Computed values

compound	symmetry	case	functional	min. optical phonon freq. at Γ (imag. as negative) [cm^-1]
RbYSTe	R3m, no. 160	lattice parameters set to CsYSTe values	HSE06	53.35